According to r²SCAN+rVV10, BaCaTi2O6 (Pmm2, orthorhombic) has a unit cell volume (10 atoms) of 121.3 Å³.
At the SevenNet-l3i5 (machine-learned potential) level, TaNb3As2P2 (Pmm2, orthorhombic) shows a volume of the conventional unit cell of 136.3 Å³, a number of formula units Z of 1 and a volume per atom of 17.04 Å³.
At the r²SCAN+rVV10 level, ScIrSbTe5 (C2/m, monoclinic) shows a volume of the unit cell (128 atoms) of 3624 Å³ and a volume per atom of 28.31 Å³.
According to SevenNet-0+D3(BJ) (machine-learned potential), Na2CdSiSe2Te2 (C2, monoclinic) has a unit cell volume (16 atoms) of 432.1 Å³.
According to rev-vdW-DF2, Mo2WVSe5Te3 (Pm, monoclinic) has a unit cell volume (Z = 1) of 268.3 Å³.
According to PET-OMat-S (machine-learned potential), Cd2Rh2Ge (C2/m, monoclinic) has a unit-cell volume (10 atoms) of 182.8 Å³.
At the r2SCAN level, YFeO2 (R-3m) shows a volume of the unit cell (hexagonal axes, 12 atoms) of 187.3 Å³ and a volume per atom of 15.61 Å³.
At the r²SCAN+SOC level, YRhPtAu (Pmmm) shows a unit cell volume of 69.53 Å³ and a number of formula units Z of 1.
According to vdW-DF-cx, Sr3Ca2ZnN3Cl3 (Cm, monoclinic) has a volume of the conventional unit cell of 477.7 Å³ and a number of atoms in the cell of 24.
At the PBEsol level, SiGe (I212121) shows a unit cell volume of 340.7 Å³, a number of atoms in the cell of 16 and a volume per atom of 21.29 Å³.
At the r2SCAN level, Sr4MgSi2N6 (Fddd, orthorhombic) shows a unit cell volume of 1603 Å³ and a number of atoms in the cell of 104.
At the HSE06 level, BaSrCa4P2Sb2 (I4mm, tetragonal) shows a unit-cell volume of 736.4 Å³, a number of atoms in the cell of 20 and a volume per atom of 36.82 Å³.
At the r2SCAN level, NaLiCs2S2 (C2/m, monoclinic) shows a unit-cell volume of 409.0 Å³, a number of atoms in the cell of 12 and a volume per atom of 34.09 Å³.
At the HSE06+D3 level, C22H18N4O6S2 (P21/c) shows a unit cell volume (104 atoms) of 1029 Å³.
According to PET-OMAD-S (machine-learned potential), monoclinic Ga2O3 has a conventional cell volume of 211.4 Å³, a number of atoms in the cell of 20 and a volume per atom of 10.57 Å³.
At the r2SCAN level, Ba2SrMgTa2O9 (P63/mmc, hexagonal) shows a unit cell volume of 419.7 Å³ and a number of atoms in the cell of 30.
At the r²SCAN+rVV10 level, TcC4H6S4 (C2/m, monoclinic) shows a volume of the conventional unit cell of 772.8 Å³, a number of atoms in the cell of 60 and a volume per atom of 12.88 Å³.
According to r²SCAN+D3(BJ)-ATM, Ti3RuAl2 (P4/mmm, tetragonal) has a cell volume (Z = 1) of 91.47 Å³ and a volume per atom of 15.25 Å³.
At the rigid-ion Morse (force field) level, SnO2 (P6222) shows a unit cell volume (Z = 3) of 216.3 Å³ and a volume per atom of 24.03 Å³.
At the LAK level, CsGaAsH (P3m1, trigonal) shows a volume of the conventional unit cell (4 atoms) of 103.4 Å³ and a volume per atom of 25.84 Å³.
At the MACE-MPA-0 (machine-learned potential) level, KGdIr2S6 (P4/mmm, tetragonal) shows a cell volume of 204.9 Å³, a number of formula units Z of 1 and a volume per atom of 20.49 Å³.
At the MACE-MPA-0 (machine-learned potential) level, SnSi (I-4m2) shows a cell volume V (4 atoms) of 86.80 Å³.
At the PET-OMat-S+D3(BJ) (machine-learned potential) level, In2GaAlN4 (Pc) shows a cell volume V of 210.0 Å³ and a number of formula units Z of 2.
According to r2SCAN, Li3SbO4 (P2/c, monoclinic) has a volume of the unit cell of 150.2 Å³ and a number of atoms in the cell of 16.
According to optPBE-vdW, Rh3Ni2 (R-3m) has a cell volume (hexagonal axes, 15 atoms) of 196.6 Å³.
According to r2SCAN, NaAlS2 (I-42d, tetragonal) has a cell volume V (Z = 4) of 360.3 Å³.
According to r2SCAN, Na4Br3Cl (Pm-3m, cubic) has a unit-cell volume of 200.3 Å³ and a number of formula units Z of 1.
At the r2SCAN level, MnCu2 (Pmma) shows a unit cell volume of 298.3 Å³ and a number of formula units Z of 8.
According to AM05, Cu2InGaO4 (P-6m2, hexagonal) has a conventional cell volume of 198.5 Å³ and a number of formula units Z of 2.
According to HSEsol, PtMo2O8 (Pnnm, orthorhombic) has a unit cell volume (22 atoms) of 350.7 Å³.
According to PET-OMAD-S (machine-learned potential), Sc3Ga2Al2N7 (R3m) has a cell volume V (hexagonal axes) of 413.3 Å³ and a number of atoms in the cell of 42.
According to r2SCAN, Mg5N3Br (P-6m2) has a unit cell volume of 132.3 Å³ and a number of atoms in the cell of 9.